According to r2SCAN+rVV10, Ti$_{5}$As$_{2}$ (Pnma) has a cell volume per atom of 16.2 Å3/atom.

At the r²SCAN level, TiFeCo$_{2}$ (Fm$\bar{3}$m) shows a calculated density of 7.46 g cm⁻³, a ΔE vs. competing phases of 7 meV atom⁻¹, an E$_{coh}$ per atom of 5.01 eV per atom and a density of states at the Fermi level of 0.46 per eV per atom.

According to r²SCAN, TiRhAs(210) surface (Pnma) has a surface energy per unit area of 1.43 J m-2.

At the r2SCAN, quasi-harmonic to first order level, Y3AlO6 (Cmc21) shows an α$_{V}$/3 at room temperature (r2SCAN) of 8.5 ppm/°C, a mean linear CTE (300–1000 K, r2SCAN) of 9.8 ppm/°C, a r2SCAN-calculated mean Grüneisen constant at room temperature of 1.57 and a (∂P/∂T)_V at room temperature (r2SCAN) of 3.77 MPa/K.

At the r²SCAN level, CaReN2 (P4/mmm) shows a cell volume per atom of 12.4 Å3/atom.

At the HSE12s level, HfAgNiAl (P6$_{3}$mc) shows a cell volume per atom of 16.2 Å3/atom.

According to r2SCAN+rVV10, fangite (Tl$_{3}$AsS$_{4}$) has a largest phonon frequency in the Brillouin zone of 414 cm⁻¹, a zone-center wavenumber ν$_{LO}$ of the highest longitudinal mode of 414 cm⁻¹, a DOS-weighted average phonon frequency ω$_{av}$ of 146 cm⁻¹, a Debye temperature from the first moment of the phonon density of states of 280 K, a width of the largest phonon bandgap of 136 cm⁻¹ and a zero-point vibrational energy (ZPVE) of 27.1 meV atom⁻¹.

According to r2SCAN+rVV10 shifted to the HSE06 gap, CdZnAsI (R3m) has a n$_{∞}$ of 2.72, an optical permittivity ε$_{opt}$ of 7.38, a refractive index at 589 nm of 3.05, a double refraction at long wavelengths of 0.128, a Δn at 589 nm of 0.219 and an optical absorption edge at 1 μm⁻¹ (direct transitions only) of 1.12 eV.

At the HSE06 level, Ca$_{2}$YMoO$_{6}$ (C2/m) shows a largest magnitude of the magnetisation integrated over one Mo-centred atomic sphere of 0.52 μ_B.

At the HSE06 level, Rb$_{3}$La$_{2}$AcSe$_{6}$ (C2/m) shows a calculated bandgap energy of 3.09 eV.

According to r²SCAN, Y$_{4}$AuC$_{2}$ (Cmcm) has a cell volume per atom of 20.9 Å3/atom.

At the r²SCAN level, Y$_{3}$Pd$_{20}$P$_{6}$ (Fm$\bar{3}$m) shows a shear modulus G of 38.6 GPa, an E of 107 GPa, a Poisson ratio of 0.39, a calculated density of 9.47 g cm⁻³, a B of 165 GPa and an A^U of 0.30.